First-principles data

MgZr6In [Pm-3]; r²SCAN; PDOS(E_F) of zirconium 4d orbitals per eV per atom of Zr 0.47; PDOS(E_F) of indium 5s orbitals per eV per atom of In 0.026; PDOS(E_F) of indium 5p orbitals per eV per atom of In 0.13
Rh2CuIn [P4/mmm]; r²SCAN; PDOS(E_F) of rhodium 4d orbitals per eV per atom of Rh 1.16; PDOS(E_F) of copper 3d orbitals per eV per atom of Cu 0.58; PDOS(E_F) of indium 5s orbitals per eV per atom of In 0.017; PDOS(E_F) of indium 5p orbitals per eV per atom of In 0.15
PuBrF [P4/nmm]; r2SCAN+U; PDOS(E_F) of plutonium 6d orbitals per eV per atom of Pu 0.009; PDOS(E_F) of plutonium 5f orbitals per eV per atom of Pu 0.43; PDOS(E_F) of bromine 4p orbitals per eV per atom of Br 0.004; PDOS(E_F) of fluorine 2p orbitals per eV per atom of F 0.002
TiPtSi [Pnma]; r²SCAN; PDOS(E_F) of titanium 3d orbitals per eV per atom of Ti 0.31; PDOS(E_F) of platinum 5d orbitals per eV per atom of Pt 0.066; PDOS(E_F) of silicon 3p orbitals per eV per atom of Si 0.038
SrEuAg2Sb2 [P-3m1]; r2SCAN+rVV10; PDOS(E_F) of strontium 4d orbitals per eV per atom of Sr 0.060; PDOS(E_F) of europium 5d orbitals per eV per atom of Eu 0.17; PDOS(E_F) of europium 4f orbitals per eV per atom of Eu 0.16; PDOS(E_F) of silver 4d orbitals per eV per atom of Ag 0.012; PDOS(E_F) of antimony 5s orbitals per eV per atom of Sb 0.004; PDOS(E_F) of antimony 5p orbitals per eV per atom of Sb 0.044
Sc6RhPd2 [Immm]; r²SCAN; PDOS(E_F) of scandium 3d orbitals per eV per atom of Sc 0.87; PDOS(E_F) of rhodium 4d orbitals per eV per atom of Rh 0.17; PDOS(E_F) of palladium 4d orbitals per eV per atom of Pd 0.10
SrAu2Zn6 [P4/mmm]; r²SCAN; PDOS(E_F) of strontium 4d orbitals per eV per atom of Sr 0.46; PDOS(E_F) of gold 5d orbitals per eV per atom of Au 0.064; PDOS(E_F) of zinc 3d orbitals per eV per atom of Zn 0.005
Ca2RhZn6 [P-3m1]; r²SCAN; PDOS(E_F) of calcium 3d orbitals per eV per atom of Ca 0.43; PDOS(E_F) of rhodium 4d orbitals per eV per atom of Rh 0.44; PDOS(E_F) of zinc 3d orbitals per eV per atom of Zn 0.008
V2Mo4Al3C3 [C2/c]; r²SCAN; PDOS(E_F) of vanadium 3d orbitals per eV per atom of V 1.44; PDOS(E_F) of molybdenum 4d orbitals per eV per atom of Mo 1.16; PDOS(E_F) of aluminum 3p orbitals per eV per atom of Al 0.11; PDOS(E_F) of carbon 2p orbitals per eV per atom of C 0.059
Rb2RhCl6 [Fm-3m]; r2SCAN+rVV10; PDOS(E_F) of rhodium 4d orbitals per eV per atom of Rh 3.46; PDOS(E_F) of chlorine 3p orbitals per eV per atom of Cl 0.51
Zr2Co2Pt [P4/mbm]; r²SCAN; PDOS(E_F) of zirconium 4d orbitals per eV per atom of Zr 0.74; PDOS(E_F) of cobalt 3d orbitals per eV per atom of Co 0.46; PDOS(E_F) of platinum 5d orbitals per eV per atom of Pt 0.17
Sc2Cr2C3 [C2/m]; r²SCAN; PDOS(E_F) of scandium 3d orbitals per eV per atom of Sc 0.23; PDOS(E_F) of chromium 3d orbitals per eV per atom of Cr 0.59; PDOS(E_F) of carbon 2p orbitals per eV per atom of C 0.082
Ca2YMgTe4 [P2/m]; r2SCAN+rVV10; PDOS(E_F) of calcium 3d orbitals per eV per atom of Ca 0.31; PDOS(E_F) of yttrium 4d orbitals per eV per atom of Y 1.34; PDOS(E_F) of tellurium 5s orbitals per eV per atom of Te 0.004; PDOS(E_F) of tellurium 5p orbitals per eV per atom of Te 0.037
HfFe4Ag [F-43m]; r²SCAN; PDOS(E_F) of hafnium 5d orbitals per eV per atom of Hf 0.40; PDOS(E_F) of iron 3d orbitals per eV per atom of Fe 0.23; PDOS(E_F) of silver 4d orbitals per eV per atom of Ag 0.040
Pd3Bi2Sb [Cmcm]; r²SCAN; PDOS(E_F) of palladium 4d orbitals per eV per atom of Pd 0.26; PDOS(E_F) of bismuth 6s orbitals per eV per atom of Bi 0.063; PDOS(E_F) of bismuth 6p orbitals per eV per atom of Bi 0.51; PDOS(E_F) of antimony 5s orbitals per eV per atom of Sb 0.074; PDOS(E_F) of antimony 5p orbitals per eV per atom of Sb 0.49
Na2CuAuTe2 [P-6m2]; r2SCAN+rVV10; PDOS(E_F) of copper 3d orbitals per eV per atom of Cu 0.001; PDOS(E_F) of gold 5d orbitals per eV per atom of Au 0.015; PDOS(E_F) of tellurium 5s orbitals per eV per atom of Te 0.00; PDOS(E_F) of tellurium 5p orbitals per eV per atom of Te 0.020
Zr2CoGa2 [C2/m]; r²SCAN; PDOS(E_F) of zirconium 4d orbitals per eV per atom of Zr 0.82; PDOS(E_F) of cobalt 3d orbitals per eV per atom of Co 0.74; PDOS(E_F) of gallium 4s orbitals per eV per atom of Ga 0.019; PDOS(E_F) of gallium 4p orbitals per eV per atom of Ga 0.22
Ni2Rh3Ir2 [P-1]; r²SCAN; PDOS(E_F) of nickel 3d orbitals per eV per atom of Ni 1.27; PDOS(E_F) of rhodium 4d orbitals per eV per atom of Rh 1.21; PDOS(E_F) of iridium 5d orbitals per eV per atom of Ir 1.21
V2FeIr9 [P4/mmm]; r²SCAN; PDOS(E_F) of vanadium 3d orbitals per eV per atom of V 0.57; PDOS(E_F) of iron 3d orbitals per eV per atom of Fe 0.51; PDOS(E_F) of iridium 5d orbitals per eV per atom of Ir 0.58
Ce2PuN2Te2 [C2/m]; r²SCAN; PDOS(E_F) of cerium 5d orbitals per eV per atom of Ce 0.073; PDOS(E_F) of cerium 4f orbitals per eV per atom of Ce 1.12; PDOS(E_F) of plutonium 6d orbitals per eV per atom of Pu 0.14; PDOS(E_F) of plutonium 5f orbitals per eV per atom of Pu 0.95; PDOS(E_F) of nitrogen 2p orbitals per eV per atom of N 0.026; PDOS(E_F) of tellurium 5s orbitals per eV per atom of Te 0.004
YMgPt2Al2 [P-3m1]; r²SCAN; PDOS(E_F) of yttrium 4d orbitals per eV per atom of Y 0.76; PDOS(E_F) of platinum 5d orbitals per eV per atom of Pt 0.21; PDOS(E_F) of aluminum 3p orbitals per eV per atom of Al 0.55
Zn8Si [I4/mmm]; r²SCAN; PDOS(E_F) of zinc 3d orbitals per eV per atom of Zn 0.009; PDOS(E_F) of silicon 3p orbitals per eV per atom of Si 0.28
Remeika phase La3Ru4Sn13; r²SCAN; PDOS(E_F) of lanthanum 5d orbitals per eV per atom of La 0.36; PDOS(E_F) of lanthanum 4f orbitals per eV per atom of La 0.10; PDOS(E_F) of ruthenium 4d orbitals per eV per atom of Ru 0.45; PDOS(E_F) of tin 5s orbitals per eV per atom of Sn 0.057; PDOS(E_F) of tin 5p orbitals per eV per atom of Sn 0.32
La3CoIn3Sn2 [P-62m]; r²SCAN; PDOS(E_F) of tin 5p orbitals per eV per atom of Sn 0.11
LaIrPdSn2 [P4/nmm]; r²SCAN; PDOS(E_F) of lanthanum 5d orbitals per eV per atom of La 0.80; PDOS(E_F) of lanthanum 4f orbitals per eV per atom of La 0.086; PDOS(E_F) of iridium 5d orbitals per eV per atom of Ir 0.34; PDOS(E_F) of palladium 4d orbitals per eV per atom of Pd 0.18; PDOS(E_F) of tin 5s orbitals per eV per atom of Sn 0.046; PDOS(E_F) of tin 5p orbitals per eV per atom of Sn 0.31
MgCu4Ga [F-43m]; r²SCAN; PDOS(E_F) of copper 3d orbitals per eV per atom of Cu 0.15; PDOS(E_F) of gallium 4s orbitals per eV per atom of Ga 0.057; PDOS(E_F) of gallium 4p orbitals per eV per atom of Ga 1.07
Y2Cu [Pnma]; r²SCAN; PDOS(E_F) of yttrium 4d orbitals per eV per atom of Y 0.93; PDOS(E_F) of copper 3d orbitals per eV per atom of Cu 0.080
Ca5LaZn6 [Cmmm]; r²SCAN; PDOS(E_F) of calcium 3d orbitals per eV per atom of Ca 0.59; PDOS(E_F) of lanthanum 5d orbitals per eV per atom of La 1.11; PDOS(E_F) of lanthanum 4f orbitals per eV per atom of La 0.16; PDOS(E_F) of zinc 3d orbitals per eV per atom of Zn 0.006
YPdPtAg [Pmmm]; r²SCAN; PDOS(E_F) of yttrium 4d orbitals per eV per atom of Y 0.13; PDOS(E_F) of palladium 4d orbitals per eV per atom of Pd 0.094; PDOS(E_F) of platinum 5d orbitals per eV per atom of Pt 0.091; PDOS(E_F) of silver 4d orbitals per eV per atom of Ag 0.033
Sr3Ni4Ir2 [C2/m]; r²SCAN; PDOS(E_F) of strontium 4d orbitals per eV per atom of Sr 0.14; PDOS(E_F) of nickel 3d orbitals per eV per atom of Ni 0.66; PDOS(E_F) of iridium 5d orbitals per eV per atom of Ir 0.80
La2ScNi3Ge4 [P-4m2]; r²SCAN; PDOS(E_F) of lanthanum 5d orbitals per eV per atom of La 0.39; PDOS(E_F) of lanthanum 4f orbitals per eV per atom of La 0.079; PDOS(E_F) of scandium 3d orbitals per eV per atom of Sc 0.64; PDOS(E_F) of nickel 3d orbitals per eV per atom of Ni 0.60; PDOS(E_F) of germanium 4s orbitals per eV per atom of Ge 0.038; PDOS(E_F) of germanium 4p orbitals per eV per atom of Ge 0.31
Cu5Au2 [C2/m]; r²SCAN; PDOS(E_F) of copper 3d orbitals per eV per atom of Cu 0.099; PDOS(E_F) of gold 5d orbitals per eV per atom of Au 0.077